Calculations on HgI32K24Mg3 [Pm-3m] with r2SCAN+rVV10 yield a unit-cell volume of 2662 Å³, a number of atoms in the cell of 60 and a volume per atom of 44.36 Å³.
With TM, we obtain for KAuC2 [P4/mmm] a cell volume (4 atoms) of 90.80 Å³ and a volume per atom of 22.70 Å³.
Calculations on AgInSeTe [I212121] with r2SCAN+rVV10 yield a unit cell volume (16 atoms) of 486.6 Å³ and a volume per atom of 30.41 Å³.
Calculations on AsNbNi2O7 [Cm] with PBE+U yield a unit cell volume of 286.0 Å³, a number of atoms in the cell of 22 and a volume per atom of 13.00 Å³.
With DFT-PBEsol, we obtain for AgFe5NiPt3 [Pmm2] a unit cell volume of 131.0 Å³, a number of atoms in the cell of 10 and a volume per atom of 13.10 Å³.
With DFT-r2SCAN, we obtain for BiCs4Dy3S6Se2 [R-3m] a volume of the conventional unit cell (hexagonal axes) of 1458 Å³ and a number of formula units Z of 3.
With DFT-PBEsol, we obtain for YSc7N8 [P4/mmm] a unit cell volume of 185.9 Å³ and a number of formula units Z of 1.
With DFT-PBEsol, we obtain for N4Nb2TiZr [I-4m2] a conventional cell volume of 168.9 Å³ and a number of formula units Z of 2.
With r2SCAN+rVV10, we obtain for Ti4GaC2O [P-6m2] a volume of the unit cell of 93.34 Å³ and a number of atoms in the cell of 8.
Calculations on Fe2PdPt [P4/mmm] with DFT-r2SCAN yield a unit cell volume of 55.20 Å³, a number of atoms in the cell of 4 and a volume per atom of 13.80 Å³.
Calculations on TaGe [P-6m2] with vdW-DF3-opt2 yield a unit cell volume (2 atoms) of 33.45 Å³.
Calculations on Ca2Mn3O9Y [Pnma] with r2SCAN+U yield a cell volume (60 atoms) of 639.6 Å³.
With r2SCAN+U, we obtain for cadmium pyrophosphate [C2/m] a unit cell volume (22 atoms) of 274.6 Å³.
Calculations on AuCa6Cu2 [P-31m] with DFT-r2SCAN yield a volume of the conventional unit cell (9 atoms) of 297.9 Å³.
Calculations on strontium monogermanide [P21/m] with DFT-r2SCAN yield a unit-cell volume (4 atoms) of 115.1 Å³ and a volume per atom of 28.78 Å³.
With DFT-r2SCAN, we obtain for niobium dioxyfluoride [R3] a unit cell volume (hexagonal axes) of 661.0 Å³ and a number of atoms in the cell of 36.